DFT results

Tl2CrZr2S6 (thallium chromium zirconium sulfide) in C2/m, no. 12 | r²SCAN | electron density of states mass 2.2 m_e | effective density of conduction states at 300 K 8.1e+19 per cm³ | distance to the next conduction band of its spin 0.06 eV | hole mass 2.4 m_e | hole density of states mass 4.0 m_e | effective density of valence states at 300 K 2e+20 per cm³
Hf3Rh4In intermetallic in C2/m, no. 12 | HSE06 | density of states within about 0.4 eV of the Fermi level 0.493 states/eV per atom
Sr9Cr5O18 (strontium chromium oxide) in Cmc21, no. 36 | r²SCAN+U | hole mass (along b) 13 m_e | hole mass (along c) 24 m_e
SrNiSi in P4/nmm, +1% biaxial strain in the (001) plane, other dimensions held | HSE06 | lowest optical phonon at the zone centre (negative if imaginary) 70.69 cm⁻¹
GeSbSe3 in R-3, no. 148, +1% uniaxial strain along [1-100] | BEEF-vdW | volume 30 Å³/atom
Rh5Be6Zn intermetallic in Immm, no. 71 | r²SCAN | mean interband ε2 from 800 to 2500 nm 30
Ni2InAuSn2 in P-4m2 | PBEsol (remark: without LO-TO splitting) | highest zone-center phonon frequency 213 cm-1
Ta3Nb in P4/mmm | r²SCAN | states at the Fermi level per eV per atom of its element (Ta 5d) 1.12 | states at the Fermi level per eV per atom of its element (Nb 4d) 1.09